DFT results

formula	symmetry	measured	method	result
C<sub>16</sub>H<sub>15</sub>NO<sub>3</sub>S<sub>2</sub>	P-1	-	r²SCAN+rVV10	convex hull distance ΔE<sub>hull</sub> 228 meV per atom; atomization energy per atom 4.94 eV atom⁻¹; crystallographic density D<sub>x</sub> 1.44 g/cm³
MgH<sub>2</sub>F<sub>6</sub>	C2/c	-	DFT-r2SCAN	convex hull distance ΔE<sub>hull</sub> 16 meV per atom; atomization energy per atom 3.30 eV atom⁻¹; crystallographic density D<sub>x</sub> 2.46 g/cm³
Cr<sub>2</sub>Ti<sub>2</sub>O<sub>7</sub>	C2/m	-	r²SCAN+U	convex hull distance ΔE<sub>hull</sub> 152 meV per atom; crystallographic density D<sub>x</sub> 3.89 g/cm³
ZrO<sub>2</sub>	Pnma	ZrO2 (phase not stated): cohesive energy 7.573 eV per atom (heats of formation), density 6.1 g/cm³ (ceramic, approximate value)	DFT-r2SCAN	convex hull distance ΔE<sub>hull</sub> 27 meV per atom; atomization energy per atom 7.51 eV atom⁻¹; crystallographic density D<sub>x</sub> 5.71 g/cm³
IrSi<sub>3</sub>P<sub>2</sub>	P1	-	DFT-r2SCAN	convex hull distance ΔE<sub>hull</sub> 84 meV per atom; atomization energy per atom 5.08 eV atom⁻¹; crystallographic density D<sub>x</sub> 5.61 g/cm³; E<sub>form</sub> (SOC) -0.423 eV atom⁻¹
PuO<sub>2</sub>(O<sub>2</sub>)·4H<sub>2</sub>O	C2/c	-	r²SCAN+rVV10	convex hull distance ΔE<sub>hull</sub> 16 meV per atom; atomization energy per atom 4.04 eV atom⁻¹; crystallographic density D<sub>x</sub> 4.01 g/cm³; E<sub>form</sub> (SOC) -1.403 eV atom⁻¹
Cs2CdTiS4	Fddd	-	r²SCAN+rVV10	convex hull distance ΔE<sub>hull</sub> 32 meV per atom; atomization energy per atom 3.92 eV atom⁻¹; crystallographic density D<sub>x</sub> 3.64 g/cm³
LiSr<sub>2</sub>SiO<sub>4</sub>F	P2<sub>1</sub>/m	-	DFT-r2SCAN	convex hull distance ΔE<sub>hull</sub> 5 meV per atom; atomization energy per atom 5.72 eV atom⁻¹; crystallographic density D<sub>x</sub> 4.30 g/cm³
CsTlIn<sub>2</sub>I<sub>8</sub>	R-3	-	r²SCAN+rVV10	convex hull distance ΔE<sub>hull</sub> 14 meV per atom; atomization energy per atom 2.52 eV atom⁻¹; crystallographic density D<sub>x</sub> 4.77 g/cm³; E<sub>form</sub> (SOC) -0.824 eV atom⁻¹
AgNpO<sub>4</sub>	P2<sub>1</sub>/c	-	DFT-r2SCAN	convex hull distance ΔE<sub>hull</sub> 29 meV per atom; atomization energy per atom 5.11 eV atom⁻¹; crystallographic density D<sub>x</sub> 7.57 g/cm³; E<sub>form</sub> (SOC) -2.061 eV atom⁻¹
Fe<sub>2</sub>AuCl<sub>6</sub>	C2	-	r²SCAN+U+rVV10	convex hull distance ΔE<sub>hull</sub> 130 meV per atom; crystallographic density D<sub>x</sub> 3.72 g/cm³; E<sub>form</sub> (SOC) -0.798 eV atom⁻¹
CuFe<sub>3</sub>(PO<sub>4</sub>)<sub>4</sub>	Pm	-	r²SCAN+U	convex hull distance ΔE<sub>hull</sub> 47 meV per atom; crystallographic density D<sub>x</sub> 3.75 g/cm³